Computed values

We ran r²SCAN+rVV10 on a-In35.2Si2.4Zn2.4O60 (remark: a learned potential made the glass) and found that its electronic dielectric constant is 4.34 and its static dielectric constant is 16.0.

When tetragonal BaGe3Ni (I4mm) is calculated with r2SCAN meta-GGA, the Ni quadrupolar coupling magnitude is 7.84 MHz and the highest zero-field quadrupole resonance frequency of the Ni nuclei is 3.92 MHz.

When tetragonal Mo5NbW4 (P4/mmm) is calculated with r2SCAN meta-GGA, the absorption cross section per unit volume of a small sphere in water from 400 to 700 nm is 10 μm²/μm³ and the absorption cross section per unit volume of a small sphere in water from 700 to 1350 nm is 4.1 μm²/μm³.

We ran r²SCAN+U+rVV10 on trigonal AsNiO7Tc (P-3) and found that its atomic volume is 11.8 Å³ per atom.

We ran r2SCAN meta-GGA on CaIr(BO3)2 (R-3) (at 300 K) and found that its median free path of the heat carriers is 47 nm, its thermal-conductivity-weighted median phonon group velocity is 3.3 km s⁻¹ and its median relaxation time of heat-carrying phonons is 12 ps.

We ran r2SCAN meta-GGA on V2Mn3Ge (Cmmm) and found that its G is 76 GPa and its E-modulus is 183 GPa.

When w-AlN is calculated with derived from first-order quasi-harmonic phonons in HSE06 (with r²SCAN's k-mesh correction), the absolute deviation of the average CLTE at 300 K from 17 × 10⁻⁶/K, calculated with HSE06 is 14.09 ppm/°C.

We ran r²SCAN+U on the (10-1) facet of monoclinic NiO10P2V2 (P2_1/c) (outermost layer V, subsurface 2 O) and found that its change in distance of the outermost V atoms from the slab midplane on relaxation is -0.21 Å.

We ran HSE06 hybrid DFT on AgGa3As2Se2 (P-4m2) and found that its calculated E_gap is 0.94 eV.

When orthorhombic MgO4Te (Cmmm) is calculated with HSE06 hybrid DFT, the atomic volume is 11.1 Å³ per atom.

We ran r2SCAN meta-GGA on orthorhombic AlCa3N3 (Cmce) and found that its rms displacement of N along the a axis at 298 K is 0.084 Å, its rms vibrational amplitude of N in the b direction at 298 K is 0.091 Å and its rms vibrational amplitude of nitrogen in the c direction at 298 K is 0.082 Å.

We ran revPBE+D3 on rock salt CsF (Fm-3m) and found that its formation energy from the elements is -2.68 eV per atom. Measurements on it find a formation enthalpy of -131.5 kcal/mol (298 K).

We ran r2SCAN meta-GGA on the (111) facet of Cu3Au-type MnPt3 (outermost layer MnPt3, subsurface MnPt3) and found that its change in distance of the outermost Mn atoms from the slab midplane on relaxation is 0.04 Å and its change in distance of the outermost Pt atoms from the slab midplane on relaxation is -0.02 Å.

We ran r2SCAN meta-GGA on tetragonal CeCu2LuO2S2 (P4mm) and found that its convex hull distance ΔE_hull is 75 meV atom⁻¹, its cohesive energy is 5.64 eV per atom and its crystal density is 7.24 g/cm^3.

We ran r²SCAN+rVV10 on P63mc AlN(10-10) on P4/mmm K2PtCl4(111) and found that its work of separation is 0.50 J/m2, its shortest interatomic distance across the interface is 2.28 Å and its interfacial dipole energy is 0.03 eV.

We ran HSE06 hybrid DFT on a neutral Ru vacancy (next to 6 Hf and 6 Ru) in HfWRuC (P-6m2) (32-atom cell, from the pure elements) (remark: doubtful: it includes the strain energy of another functional's geometry) and found that its defect formation energy is 2.48 eV.